First-principles data

C₁₃H₁₅ClN₂O (space group P2₁, No. 4) by r2SCAN+rVV10 => principal component of the electric field gradient at the oxygen site 16.0 ×10²¹ V/m², asymmetry parameter of the electric field gradient at O 0.85, unsigned quadrupole coupling constant (QCC) of O 9.91 MHz, highest O NQR frequency 2.68 MHz, principal component of the electric field gradient at the chlorine site 34.8 ×10²¹ V/m², asymmetry parameter of the electric field gradient at Cl 0.09